First-principles data

| Crystal | Theory | Remark | Calculated insulator gap [eV] |
|---|---|---|---|
| 4H-SiC channel with a P0.8Ta0.2O2.5 dielectric | dielectric-dependent PBE0 | a learned potential made the glass | 7.362 |